{"compound": "LaPd2P2", "space_group": "Fmmm", "method": "DFT (LDA)", "cell volume V [Å³]": 335.6, "number of atoms in the cell": 20}
{"compound": "Rb2RaH4", "space_group": "I-42d", "method": "DFT (r2SCAN)", "conventional cell volume [Å³]": 631.4, "number of atoms in the cell": 28}
{"compound": "SrPtTe", "space_group": "I41md", "method": "WC", "unit cell volume [Å³]": 315.4, "number of formula units Z": 4}
{"compound": "CsCl-type zirconium cobalt", "method": "PBE0", "unit-cell volume [Å³]": 34.12, "number of formula units Z": 1}
{"compound": "In2GaN3", "space_group": "Cmc2_1", "method": "DFT-PBE", "unit cell volume (Z = 4) [Å³]": 347.6}
{"compound": "Ca2Pt2Ga", "space_group": "Immm", "method": "DFT (r2SCAN)", "unit cell volume [Å³]": 211.1, "number of formula units Z": 2}
{"compound": "gamma-nickel", "method": "WC", "cell volume V [Å³]": 41.63, "number of atoms in the cell": 4}
{"compound": "Ba2Ga2AlSi", "space_group": "P-4m2", "method": "HISS", "unit cell volume [Å³]": 166.5, "number of formula units Z": 1}
{"compound": "Ga24B8N31F", "space_group": "P1", "method": "hybrid DFT (HSE06)", "unit-cell volume (64 atoms) [Å³]": 675.2, "volume per atom [Å³]": 10.55}
{"compound": "NaMg4As3", "space_group": "R-3m", "method": "optB86b-vdW", "unit-cell volume (hexagonal axes) [Å³]": 556.4, "number of atoms in the cell": 24}
{"compound": "RbTlPdF3Br", "space_group": "Pm", "method": "DFT (r2SCAN)", "unit-cell volume (Z = 1) [Å³]": 156.6, "volume per atom [Å³]": 22.37}
{"compound": "ErTaO4", "space_group": "C2/c", "method": "DFT (r2SCAN)", "cell volume V [Å³]": 287.5, "number of atoms in the cell": 24}
{"compound": "beryllium telluride (BeTe)", "space_group": "F-43m", "method": "revPBE", "cell volume V (8 atoms) [Å³]": 182.4, "volume per atom [Å³]": 22.80}
{"compound": "Co2NiSn", "space_group": "F-43m", "method": "MACE-MPA-0 (machine-learned potential)", "unit cell volume [Å³]": 209.9, "number of atoms in the cell": 16}
{"compound": "TiMo", "space_group": "C2/m", "method": "PET-OMat-S (machine-learned potential)", "unit cell volume [Å³]": 130.2, "number of atoms in the cell": 8, "volume per atom [Å³]": 16.27}
{"compound": "Cd3HgTe4", "space_group": "P-43m", "method": "hybrid DFT (HSE06)", "cell volume V [Å³]": 282.9, "number of formula units Z": 1}